Computed values

formula & space group & lab value & method & remark & result \\
\hline
TaVCo intermetallic & #74 & - & DFT-r2SCAN & - & Néel temperature T$_{N}$ 72 K; mean-field estimate of the ordering temperature 105 K; magnon bandwidth 94 meV \\
LaCoIr intermetallic & #12 & - & DFT-r2SCAN & - & Néel temperature T$_{N}$ 745 K; mean-field estimate of the ordering temperature 1050 K; paramagnetic Curie–Weiss temperature 647 K; magnon bandwidth 606 meV \\
MnSeO4 & Cmcm & Néel temperature 20.5 K (α, NiSO4 type) & r2SCAN+U & - & Néel temperature T$_{N}$ 26 K; mean-field estimate of the ordering temperature 35 K; paramagnetic Curie–Weiss temperature -52 K; magnon bandwidth 5.1 meV; maximum magnon velocity 2.6 km/s; lowest magnon velocity 0.53 km/s \\
RaLa$_{2}$MnS$_{5}$ (radium lanthanum manganese sulfide) & #140 & - & DFT-r2SCAN & - & Néel temperature T$_{N}$ 65 K; mean-field estimate of the ordering temperature 90 K; paramagnetic Curie–Weiss temperature -88 K; magnon bandwidth 9.5 meV; maximum magnon velocity 7.1 km/s; lowest magnon velocity 4.2 km/s \\
Ta$_{2}$V$_{3}$Fe intermetallic & #166 & - & DFT-r2SCAN & - & Néel temperature T$_{N}$ 176 K; mean-field estimate of the ordering temperature 223 K; magnon bandwidth 111 meV; maximum magnon velocity 22 km/s \\
V$_{2}$CuGa intermetallic & #47 & - & DFT-r2SCAN & The state that began with all its spins parallel has moments of quite other sizes, and lies 117 meV per spin above this order in r2SCAN, which is far less than in the model. So its spins don't follow the model, and none of these values can be relied on & Néel temperature T$_{N}$ 923 K; mean-field estimate of the ordering temperature 1270 K; paramagnetic Curie–Weiss temperature -1200 K; magnon bandwidth 509 meV; maximum magnon velocity 120 km/s; lowest magnon velocity 93 km/s \\
Ti2FeRh2CuAl2 & P-4m2 & - & DFT-r2SCAN & - & Néel temperature T$_{N}$ 415 K; mean-field estimate of the ordering temperature 542 K; magnon bandwidth 487 meV; maximum magnon velocity 90 km/s \\
SrMgCr(PO$_{4}$)$_{2}$ & #2 & - & r2SCAN+U & - & Néel temperature T$_{N}$ 9.8 K; mean-field estimate of the ordering temperature 265 K; paramagnetic Curie–Weiss temperature -261 K; magnon bandwidth 14 meV; maximum magnon velocity 4.9 km/s \\
Sr$_{3}$CrTi$_{2}$O$_{9}$ (strontium chromium titanium oxide) & #12 & - & r2SCAN+U & - & Néel temperature T$_{N}$ 30 K; mean-field estimate of the ordering temperature 56 K; paramagnetic Curie–Weiss temperature -57 K; magnon bandwidth 15 meV; maximum magnon velocity 10 km/s; lowest magnon velocity 1.4 km/s \\
MgRuSbO$_{6}$ & #102 & - & DFT-r2SCAN & - & Néel temperature T$_{N}$ 23 K; mean-field estimate of the ordering temperature 50 K; paramagnetic Curie–Weiss temperature -89 K; magnon bandwidth 11 meV; maximum magnon velocity 4.5 km/s; lowest magnon velocity 0.87 km/s \\
Mn3VCl8 & R-3m & - & r2SCAN+U+rVV10 & - & Néel temperature T$_{N}$ 19 K; mean-field estimate of the ordering temperature 37 K; paramagnetic Curie–Weiss temperature -23 K; magnon bandwidth 9.3 meV; maximum magnon velocity 0.41 km/s; lowest magnon velocity 0.23 km/s \\
CsTlCo$_{2}$Br$_{6}$ (cesium thallium cobalt bromide) & #15 & - & r2SCAN+U+rVV10 & - & Néel temperature T$_{N}$ 7.7 K; mean-field estimate of the ordering temperature 44 K; paramagnetic Curie–Weiss temperature -48 K \\
Sr$_{4}$CaCr$_{2}$O$_{6}$S$_{2}$ & #115 & - & DFT-r2SCAN & - & Néel temperature T$_{N}$ 20 K; mean-field estimate of the ordering temperature 55 K; paramagnetic Curie–Weiss temperature -80 K; magnon bandwidth 9.8 meV; maximum magnon velocity 3.8 km/s \\
MnTi$_{2}$NbO$_{8}$ (manganese titanium niobium oxide) & #65 & - & r2SCAN+U & - & Néel temperature T$_{N}$ 20 K; mean-field estimate of the ordering temperature 52 K; paramagnetic Curie–Weiss temperature -53 K; magnon bandwidth 6.8 meV; maximum magnon velocity 5.8 km/s \\
Mn(HF2)2 & Fddd & - & r2SCAN+U & - & Néel temperature T$_{N}$ 16 K; mean-field estimate of the ordering temperature 26 K; paramagnetic Curie–Weiss temperature -30 K; magnon bandwidth 2.9 meV; maximum magnon velocity 1.1 km/s; lowest magnon velocity 0.59 km/s \\
K$_{3}$ZnNi$_{2}$F$_{9}$ (potassium zinc nickel fluoride) & #123 & - & r2SCAN+U & - & Néel temperature T$_{N}$ 120 K; mean-field estimate of the ordering temperature 227 K; paramagnetic Curie–Weiss temperature -238 K; magnon bandwidth 59 meV; maximum magnon velocity 23 km/s; lowest magnon velocity 1.9 km/s \\